- NbCoRuGa (F-43m): r2SCAN conventional cell volume (16 atoms) 224.2 Å³, volume per atom 14.01 Å³
- NaSbS2 (Fdd2): r2SCAN+rVV10 conventional cell volume 742.4 Å³, number of atoms in the cell 32
- W(PO4)N (Cc): r2SCAN conventional cell volume (28 atoms) 356.4 Å³
- spinel magnesium scandium sulfide: r2SCAN conventional cell volume 1212 Å³, number of atoms in the cell 56
- SrMg2Lu (P4/mmm): LDA conventional cell volume 112.4 Å³, number of atoms in the cell 4, volume per atom 28.10 Å³
- NaGeIrO5 (C2/c): r2SCAN+rVV10 conventional cell volume 377.9 Å³, number of formula units Z 4
- IrCu2Zn (C2/m): r2SCAN conventional cell volume (Z = 6) 308.2 Å³
- LaV3O9 (P21/m): HSE06 conventional cell volume (Z = 2) 347.9 Å³, volume per atom 13.38 Å³
- ordered Cs1.5Rb0.5TlCl5 (Pmm2): r2SCAN conventional cell volume (16 atoms) 580.6 Å³, volume per atom 36.29 Å³
- TlGa2Al3As6 (P3m1): r2SCAN conventional cell volume (12 atoms) 287.8 Å³, volume per atom 23.98 Å³
- Li2FeSiO4 (P21): r2SCAN+U conventional cell volume 167.2 Å³, number of atoms in the cell 16, volume per atom 10.45 Å³
- cesium tetrabromoaluminate (Pnma): WC conventional cell volume (Z = 4) 883.8 Å³